When intermetallic Pb9SnBi2 (space group P4/mmm, No. 123) is calculated with PET-OMat-S (machine-learned potential), the unit cell volume (Z = 1) is 382.5 Å³.
When PbN3Cl (space group P2_1/m, No. 11) is calculated with SevenNet-l3i5 (machine-learned potential) (remark: doubtful: it relaxed to a cell whose proportions differ from the given one's by over 8%), the unit cell volume is 183.8 Å³ and the number of formula units Z is 2.
When the strontium molybdenum selenide SrMoSe4 (space group I4_1/a, No. 88) is calculated with PBEsol, the unit cell volume (24 atoms) is 684.8 Å³.
We ran PBE on rock-salt NaF (space group Fm-3m) and found that its unit cell volume (8 atoms) is 103.3 Å³.